According to OFR2, MnFe5In4 (space group P4/mmm) (remark: doubtful: it includes the strain energy of another functional's geometry) has a formation enthalpy of 0.26 eV/atom.